Within PBEsol+DMFT at 600 K with a fixed double counting, Ti$_{2}$Co$_{6}$NiSi$_{3}$ (space group P-3m1, #164) (double counting: fixed, bands: pbesol, kelvin: 600) is found to have a magnetic-ion PDOS normalized to the total DOS at the poorer DMFT gap edge (0 when the gap is absent or determined by a wide band) of 0.00 %.
Fe3NiP2 (space group Pmc21) was studied in r²SCAN+DMFT at 600 K with a fixed double counting, where its magnetic-ion PDOS normalized to the total DOS at the poorer DMFT gap edge (0 when the gap is absent or determined by a wide band) equals 0.00 % and its average long-lived magnetic moment of the Fe atoms from DMFT equals 0.58 Bohr magnetons.
YSc$_{2}$Fe$_{4}$Ni$_{2}$Si$_{6}$ (space group I4/mmm, #139) (double counting: fixed, bands: pbesol, kelvin: 300) was studied in PBEsol+DMFT at 300 K with a fixed double counting, where its magnetic-ion PDOS normalized to the total DOS at the poorer DMFT gap edge (0 when the gap is absent or determined by a wide band) equals 0.00 %.
Within r²SCAN+DMFT at 600 K with a fixed double counting, LaTh$_{3}$Cr$_{8}$Si$_{8}$ (space group P4/mmm, #123) (double counting: fixed, bands: r2scan, kelvin: 600) is found to have a magnetic-ion PDOS normalized to the total DOS at the poorer DMFT gap edge (0 when the gap is absent or determined by a wide band) of 0.00 %.
FeSiB (space group C2/m, #12) was studied in r²SCAN+DMFT at 600 K with a fixed double counting, where its magnetic-ion PDOS normalized to the total DOS at the poorer DMFT gap edge (0 when the gap is absent or determined by a wide band) equals 0.00 %.
Within PBEsol+DMFT at 600 K, MgV$_{2}$S$_{3}$ (space group P6$_{3}$/mmc, #194) is found to have a magnetic-ion PDOS normalized to the total DOS at the poorer DMFT gap edge (0 when the gap is absent or determined by a wide band) of 82 %.
Within PBEsol+DMFT at 600 K with a fixed double counting, VRhBi (space group F-43m) (double counting: fixed, kelvin: 600) is found to have a magnetic-ion PDOS normalized to the total DOS at the poorer DMFT gap edge (0 when the gap is absent or determined by a wide band) of 0.00 %.
ZrFeSi (space group Pnma, #62) was studied in PBEsol+DMFT at 600 K with a fixed double counting, where its magnetic-ion PDOS normalized to the total DOS at the poorer DMFT gap edge (0 when the gap is absent or determined by a wide band) equals 0.00 %.
Co$_{3}$Ga$_{2}$Sn$_{2}$ (space group Immm, #71) was studied in PBEsol+DMFT at 600 K with a fixed double counting, where its magnetic-ion PDOS normalized to the total DOS at the poorer DMFT gap edge (0 when the gap is absent or determined by a wide band) equals 0.00 % and its average long-lived magnetic moment of the Co atoms from DMFT equals 0.24 Bohr magnetons.
Co$_{4}$Pd (space group C2/c, #15) (double counting: fixed, bands: pbesol, kelvin: 600) was studied in PBEsol+DMFT at 600 K with a fixed double counting, where its magnetic-ion PDOS normalized to the total DOS at the poorer DMFT gap edge (0 when the gap is absent or determined by a wide band) equals 0.00 %.